Computed values

FeLaBa2O6 [Fm-3m] by r2SCAN+U -> upper limit of the phonon spectrum 679 cm⁻¹, average phonon wavenumber 275 cm⁻¹, Debye temperature from the mean lattice vibrational frequency 527 K, maximum phonon gap 79 cm⁻¹, ZPVE 51.1 meV per atom, heat capacity per unit mass at constant volume and 298 K 0.370 kJ/(kg K)
Hg6AgF12 [R-3] by r2SCAN meta-GGA -> ε′(633 nm) 1.5, Im(ε) at 633 nm 0.43